## PbIn<sub>2</sub>F<sub>4</sub> in I4/mmm, two-dimensional (2D) nanosheet, 4 layers
rVV10 results
cleavage energy: 0.46 J/m2

## Li<sub>3</sub>As in P6<sub>3</sub>/mmc, holes in the valence band
HSE06 + SOC results
maximum S²σ/τ at room temperature for abs(S) ≥ 100 μV/K: 4.3 ×10¹⁰ W/(m K² s)
maximum S²σ/τ at 600 K for abs(S) ≥ 100 μV/K: 23 ×10¹⁰ W/(m K² s)

## AlInCu<sub>2</sub>Se<sub>2</sub>S<sub>2</sub> in C2, n-type carriers
r2SCAN + SOC results
remark: The undoped crystal's own electrons and holes change the coefficient by 10 μV/K or more up to 10¹⁸ per cm³ at 900 K, and the second set's often at heavier doping and lower temperature too. Those values hang on the gap, and on giving electrons and holes the same relaxation time. r2SCAN usually makes a gap too narrow. HSE06 gives these bands a gap of 1.71 eV
Seebeck coefficient at 900 K and a carrier concentration of 1e+18 cm⁻³: -399 μV K⁻¹
Seebeck coefficient at 900 K and a carrier concentration of 1e+19 cm⁻³: -223 μV K⁻¹
Seebeck coefficient at 900 K and a carrier concentration of 1e+20 cm⁻³: -89 μV K⁻¹

## HfSeS in C2/m
r2SCAN+rVV10 results
cell volume per atom: 24.6 Å^3/atom

## (112) kesterite ZnCu<sub>2</sub>GeS<sub>4</sub> surface, terminated by 3 S (out of 4 S), with Cu<sub>2</sub>ZnGe beneath, from the bulk band edges
DFT-r2SCAN results
surface electron affinity: 4.67 eV

## Zn<sub>7</sub>CdSe<sub>2</sub>Te<sub>6</sub> in Pmm2, -0.8% biaxial strain in the (010) plane
Stillinger-Weber (force field) results
ΔE vs. the undeformed cell: 1.071 meV/atom
mean in-plane normal stress in the tension-positive convention: -0.785 GPa

## NiZnSr<sub>3</sub>O<sub>6</sub> in R-3c, at 300 K
r2SCAN+U results
lattice thermal conductivity κ<sub>L</sub> of an individual 100 nm crystallite along the a axis: 2.9 W m-1 K-1
single-grain lattice thermal conductivity κ<sub>l</sub> (b axis, 100 nm grain): 2.9 W m-1 K-1
c-axis lattice thermal conductivity of a single 100 nm grain: 4.2 W m-1 K-1

## YF<sub>3</sub> in P6<sub>3</sub>/m, F vacancy
r2SCAN with HSE06 band edges results
transition level ε(0/+) measured from the VBM: 7.31 eV
transition level ε(0/+) measured down from the CBM: 3.12 eV
transition level ε(-/0) measured from the VBM: 8.46 eV
transition level ε(-/0) measured down from the CBM: 1.97 eV

## Au<sub>8</sub>Pd<sub>4</sub>Ba in I4/mmm
DFT-r2SCAN results
total DOS at the Fermi energy calculated with SOC: 0.37 per eV per atom

## borcarite Ca<sub>4</sub>Mg[B<sub>4</sub>O<sub>6</sub>(OH)<sub>6</sub>](CO<sub>3</sub>)<sub>2</sub>, n-type carriers
r2SCAN + SOC results
Seebeck coefficient at 600 K and a carrier concentration of 1e+18 cm⁻³: -650 μV K⁻¹
Seebeck coefficient at 600 K and a carrier concentration of 1e+19 cm⁻³: -452 μV K⁻¹
Seebeck coefficient at 600 K and a carrier concentration of 1e+20 cm⁻³: -255 μV K⁻¹
Seebeck coefficient at 600 K and a carrier concentration of 1e+21 cm⁻³: -65 μV K⁻¹

## C<sub>4</sub>H<sub>6</sub>N<sub>4</sub>O in P2<sub>1</sub>/c
r2SCAN+rVV10 results
E<sub>hull</sub>: 158 meV/atom
E<sub>coh</sub>: 4.68 eV atom⁻¹
D<sub>calc</sub>: 1.51 g/cm^3

## Tl<sub>3</sub>NaSe<sub>2</sub> in C2/m
r2SCAN+rVV10 results
E<sub>hull</sub>: 30 meV/atom
E<sub>coh</sub>: 2.87 eV atom⁻¹
D<sub>calc</sub>: 7.04 g/cm^3
SOC-corrected formation energy: -0.551 eV atom⁻¹

## BaAgAuF₆ in C2
SevenNet-l3i5 (machine-learned potential) results
lowest q = 0 optical phonon frequency ν<sub>opt</sub> (minus sign if imaginary): 45.12 cm^-1

## LaPt2Ge in Cmcm
DFT-r2SCAN results
elastic constant C<sub>44</sub>: 37.2 GPa
elastic constant C<sub>55</sub>: 1.9 GPa
elastic constant C<sub>66</sub>: 24.6 GPa

## TaY<sub>2</sub>C<sub>2</sub> in P-3m1
r2SCAN+D4 results
largest atomic magnetic moment: 0.02 μ_B
volume magnetization μ<sub>0M</sub>: 0.03 T
magnitude of the spin polarisation of the Fermi-level density of states: 18 %

## TlNaRb<sub>2</sub>F<sub>6</sub> in Fm-3m, In dopant on a Tl site, 1 in 4
MACE-MPA-0 (machine-learned potential) results
substitutional energy: -2.91 eV

## YSi2NbO8 in I-4m2
PET-OMat-S (machine-learned potential) results
remark: without LO-TO splitting
highest-frequency Γ mode without LO–TO splitting: 1018 cm^-1

## CrNaSi<sub>2</sub>O<sub>6</sub> in C2/c
revPBE results
isotropic shear modulus: 68.9 GPa
E<sub>iso</sub>: 171 GPa
isotropic Poisson ratio ν: 0.244
c<sub>11</sub>: 193 GPa
c<sub>12</sub>: 77.9 GPa
c<sub>13</sub>: 49.5 GPa

## PtCdBa in P4/nmm
DFT-r2SCAN results
cell volume per atom: 27.4 Å^3/atom

## Sn<sub>3</sub>CuAgAu<sub>7</sub> in Imm2
DFT-r2SCAN results
a-axis lattice constant: 4.203 Å
length of lattice vector b: 4.236 Å
lattice parameter c: 24.90 Å
D<sub>calc</sub>: 14.28 g/cm^3
mean nearest-neighbour (NN) spacing: 2.918 Å
shortest bond length from Cu to its first coordination sphere: 2.837 Å

## AsTeSe in C2/m, holes in the valence band
HSE06 + SOC results
maximum S²σ/τ at room temperature for abs(S) ≥ 100 μV/K: 17 ×10¹⁰ W/(m K² s)

## C<sub>9</sub>H<sub>11</sub>NO<sub>4</sub>S in P2<sub>1</sub>
r2SCAN+rVV10 results
hole effective mass along b: 3.0 m0
effective mass of holes at an angle of 4° to [101]: 26 m0

## Mn6GaSn2Si3 in Cmmm, at 8 GPa
DFT-PBEsol results
remark: without LO-TO splitting
highest-frequency Γ mode without LO–TO splitting: 388 cm^-1

## C<sub>15</sub>H<sub>13</sub>Cl<sub>2</sub>NO<sub>2</sub> in P-1
r2SCAN+rVV10 results
shortest H–N distance: 1.01 Å
shortest C–H distance: 1.08 Å
shortest C–O distance: 1.21 Å
C–C nearest-neighbor distance: 1.39 Å
shortest C–N distance: 1.39 Å
shortest C–Cl distance: 1.73 Å

## Ag2InGaO4 in P-3m1
DFT-HSE06 results
calculated bandgap: 1.76 eV

## Al<sub>3</sub>Ga<sub>4</sub>As<sub>7</sub> in C2, C2 order with 62% unlike pairs
DFT-PBEsol results
ΔE<sub>f</sub>: -0.36 eV atom⁻¹

## GeSb<sub>4</sub>Te<sub>4</sub> in P-3m1
r2SCAN+D4 results
bulk modulus K: 33 GPa

## VZrHfTe<sub>6</sub> in R3
rev-vdW-DF2 results
ΔE<sub>f</sub>: -0.65 eV atom⁻¹

## TiCo4Al3 in I4/mmm
DFT-r2SCAN results
bulk modulus K: 176 GPa

## MgCu4As2 in R-3m
DFT-r2SCAN results
net magnetization: 0.00 μB/atom

## InTe in Fm-3m, In 3d5/2 core level
DFT-HSE06 results
BE relative to E<sub>F</sub>: 441.68 eV

## Sr(BF4)2 in C2/m
DFT-r2SCAN results
n(B 2p) per atom summed over filled states: 0.8
centroid of the occupied B 2p PDOS (E<sub>VBM</sub> = 0): -4.23 eV
n(F 2p) per atom summed over filled states: 5.6
centroid of the occupied F 2p PDOS (E<sub>VBM</sub> = 0): -1.93 eV